DFT results

DFT-r2SCAN run on trigonal Mg₆RhPd₂ (space group P3̄m1, No. 164) finished: shear modulus = 27.0 GPa, Young's modulus = 72.4 GPa, Poisson ratio = 0.34, density = 4.98 g/cm³, hydrostatic bulk modulus = 75.1 GPa, universal anisotropy index = 4.4
r2SCAN+U run on Fe7(HPO4)4(PO4)2 (space group P-1) finished: shear modulus = 40.6 GPa, Young's modulus = 107 GPa, Poisson ratio = 0.32, density = 3.66 g/cm³, hydrostatic bulk modulus = 94.3 GPa, universal anisotropy index = 0.67
r2SCAN+rVV10 run on C32H24Br4N8O10Zn (space group P-1) finished: shear modulus = 8.6 GPa, Young's modulus = 22.5 GPa, Poisson ratio = 0.31, density = 2.13 g/cm³, hydrostatic bulk modulus = 16.7 GPa, universal anisotropy index = 5.3
DFT-r2SCAN run on hexagonal Y₃PtGa₃Si₂ (space group P6̄2m, No. 189) finished: shear modulus = 45.5 GPa, Young's modulus = 118 GPa, Poisson ratio = 0.29, density = 6.96 g/cm³, hydrostatic bulk modulus = 94.4 GPa, universal anisotropy index = 2.1
DFT-r2SCAN run on orthorhombic V₂Ru₃Si (space group Cmmm, No. 65) finished: shear modulus = 126 GPa, Young's modulus = 326 GPa, Poisson ratio = 0.29, density = 9.20 g/cm³, hydrostatic bulk modulus = 262 GPa, universal anisotropy index = 0.11
DFT-r2SCAN run on K3Sb7O9S3 (space group P63) finished: shear modulus = 13.5 GPa, Young's modulus = 35.0 GPa, Poisson ratio = 0.30, density = 3.94 g/cm³, hydrostatic bulk modulus = 28.7 GPa, universal anisotropy index = 1.3
DFT-r2SCAN run on Sc4Co2CuGa (space group R-3m) finished: shear modulus = 56.3 GPa, Young's modulus = 141 GPa, Poisson ratio = 0.25, density = 5.31 g/cm³, hydrostatic bulk modulus = 93.7 GPa, universal anisotropy index = 0.42
r2SCAN+rVV10 run on rhombohedral Y₃Ag₃ZrSe₈ (space group R3̄m, No. 166) finished: shear modulus = 18.7 GPa, Young's modulus = 50.6 GPa, Poisson ratio = 0.35, density = 5.84 g/cm³, hydrostatic bulk modulus = 56.1 GPa, universal anisotropy index = 2.3
DFT-r2SCAN run on ferroelectric orthorhombic ZrO₂ finished: shear modulus = 107 GPa, Young's modulus = 273 GPa, Poisson ratio = 0.28, density = 5.99 g/cm³, hydrostatic bulk modulus = 205 GPa, universal anisotropy index = 0.20 [lab value: ZrO2 (monoclinic, P21/c): shear modulus 97 GPa (polycrystal, extrapolated to zero porosity); ZrO2 (phase not stated): Young's modulus 210 GPa (ceramic, sintered), Poisson's ratio 0.31 (ceramic, sintered), density 5.73 g/cm³ (298 K), bulk modulus 212 GPa]
DFT-r2SCAN run on L21 ScCu₂Al finished: shear modulus = 57 GPa, Young's modulus = 148 GPa
DFT-r2SCAN run on PtSi3P2 (space group P1) finished: shear modulus = 91.3 GPa, Young's modulus = 223 GPa, Poisson ratio = 0.22, density = 5.51 g/cm³, hydrostatic bulk modulus = 133 GPa, universal anisotropy index = 0.77
DFT-r2SCAN run on tetragonal LaAsO₄ (space group I4₁/a, No. 88) finished: shear modulus = 51.8 GPa, Young's modulus = 138 GPa, Poisson ratio = 0.33, density = 5.77 g/cm³, hydrostatic bulk modulus = 137 GPa, universal anisotropy index = 0.68
DFT-r2SCAN run on rhombohedral Y₂MgZn₁₆ (space group R3m, No. 160) finished: shear modulus = 59.8 GPa, Young's modulus = 147 GPa, Poisson ratio = 0.23, density = 6.93 g/cm³, hydrostatic bulk modulus = 90.8 GPa, universal anisotropy index = 0.05
r2SCAN+rVV10 run on tetragonal TlAlTe₂ (space group I4/mcm, No. 140) finished: shear modulus = 17.2 GPa, Young's modulus = 43.1 GPa, Poisson ratio = 0.25, density = 6.52 g/cm³, hydrostatic bulk modulus = 28.4 GPa, universal anisotropy index = 0.38
r2SCAN+rVV10 run on triclinic C₃₀H₂₂N₈O₂ (space group P1̄, No. 2) finished: shear modulus = 6.4 GPa, Young's modulus = 16.7 GPa, Poisson ratio = 0.30, density = 1.49 g/cm³, hydrostatic bulk modulus = 11.6 GPa, universal anisotropy index = 3.4
r2SCAN+rVV10 run on tetragonal Sr₃BiSe₄ (space group I4/mmm, No. 139) finished: shear modulus = 24.1 GPa, Young's modulus = 62.4 GPa, Poisson ratio = 0.29, density = 5.45 g/cm³, hydrostatic bulk modulus = 50.3 GPa, universal anisotropy index = 2.3